Zr6AuAg (space group I4/mmm), (100) surface, 6.7 Å film
functional: HSE
remark: doubtful: it includes the strain energy of another functional's geometry
E_surf: 1.7 J m-2

Cd1 Ga1 Hg2 Mg4 (space group I4/mcm), (301) face
functional: r²SCAN
E_surf: 0.7 J m-2

Ca3 Cd3 Ga8 (space group Immm), (011) face
functional: r²SCAN
E_surf: 0.8 J m-2

MnFe2Co (space group I4/mmm), (001) surface
functional: r²SCAN
E_surf: 2.5 J m-2

Al1 As4 Ga1 Si1 Zn1 (space group I4̄), (102) face
functional: r²SCAN
E_surf: 0.8 J m-2

Ba1 Ga3 Ni1 (space group I4mm), (100) face, 11.0 Å film
functional: SevenNet-l3i5 (machine-learned potential)
E_surf: 0.5 J m-2

HfZrO2S2 (space group Pmma), (001) surface
functional: r²SCAN
E_surf: 0.5 J m-2

Au2 In1 Y2 (space group P4/mbm), (201) face
functional: r²SCAN
E_surf: 1.0 J m-2

Mo1 Ti4 (space group P2₁/m), (001) face, 8.0 Å film
functional: HSE
remark: doubtful: it includes the strain energy of another functional's geometry
E_surf: 1.8 J m-2

Cu1 Mn2 Ti3 (space group P4/mmm), (101) face, terminated by TiMn over TiCu
functional: r²SCAN
E_surf: 1.9 J m-2

ordered In₀.₈₇₅Al₀.₁₂₅Sb (space group F4̄3m), (110) face
functional: r2SCAN+rVV10
E_surf: 0.6 J m-2

Be1 Li2 Te2 (space group I4̄2d), (110) face
functional: r²SCAN
E_surf: 0.3 J m-2

Sr3Bi2O (space group Pbam), (130) surface
functional: r2SCAN+rVV10
E_surf: 0.7 J m-2

TaCoSi (space group Pnma), (112) surface, no spin
functional: GGA-PBEsol
E_surf: 2.9 J m-2

ZrAg4 (space group Immm), (001) surface, 7.3 Å film
functional: vdW-DF-cx
remark: doubtful: it includes the strain energy of another functional's geometry
E_surf: 1.3 J m-2

As1 Ga1 In2 Sb2 (space group I4̄m2), (100) face, 6.6 Å film
functional: MACE-MPA-0 (machine-learned potential)
E_surf: 0.4 J m-2

MgCu4Sn-type LaMgNi₄, (100) face
functional: r²SCAN
E_surf: 1.4 J m-2

Ag3 F8 (space group P2₁/c), (010) face, terminated by F over Ag and F
functional: r²SCAN
E_surf: 0.4 J m-2

Ag1 Cu1 La1 Y1 (space group P4mm), (110) face, 5.0 Å film
functional: HISS
remark: doubtful: it includes the strain energy of another functional's geometry
E_surf: 0.9 J m-2

Pt6Si5 (space group P21/m), (001) surface
functional: r²SCAN
E_surf: 1.6 J m-2

ilmenite-type MgGeO₃, (0001) face, terminated by Mg over 3 O
functional: r²SCAN
E_surf: 1.1 J m-2

Mg2 O9 V4 (space group C2/c), (101̄) face, terminated by 2 O over O
functional: r²SCAN
E_surf: 1.3 J m-2

Cu5 Pt1 Sc6 (space group Cmmm), (010) face, 13.6 Å film
functional: rMS-RPBEl
remark: doubtful: it includes the strain energy of another functional's geometry
E_surf: 1.3 J m-2

SrZrPI (space group R3m), (11-20) surface, 8.1 Å film
functional: PET-MAD-S 1.6 (machine-learned potential)
E_surf: 0.6 J m-2